Nb$_4$AgSnC$_2$ [No. 187], (11-20) surface, 7.9-Å-thick slab
functional: DFT (PBEsol)
D(E) averaged from about 0.2 eV below to about 0.2 eV above E$_F$: 0.658 states/eV per atom

Ca$_2$Fe$_2$As$_2$N [No. 12]
functional: r2SCAN meta-GGA
unsigned quadrupole coupling constant (QCC) of N: 0.679 MHz
highest NQR transition frequency for N: 0.526 MHz

cesium-intercalated graphite (CsC$_8$) [No. 180]
functional: r2SCAN meta-GGA
reflectance (λ = 450 nm): 4 %
reflectance (λ = 550 nm): 37 %
reflectance (λ = 633 nm): 52 %
reflectance (λ = 650 nm): 53 %

PuIn3 [Pm-3m], (110) surface, ending in half a plane of PuIn over 2 In
functional: r2SCAN meta-GGA
tensile surface stress τ averaged over in-plane directions: 0.7 N/m